HfNbSi2 [Immm]; DFT (r2SCAN); unit cell volume (Z = 2): 132.5 Å³
Ta₄MoRuC₂N₄ [Cm]; DFT (r2SCAN); unit cell volume: 277.0 Å³; number of formula units Z: 2
Ti₂GeSi₃ [C222]; DFT-PBE; unit cell volume: 351.9 Å³; number of formula units Z: 4; volume per atom: 14.66 Å³
K₂PtC₂ [P3̄m1]; PET-OMAD-S (machine-learned potential); unit cell volume: 116.4 Å³; number of formula units Z: 1; volume per atom: 23.28 Å³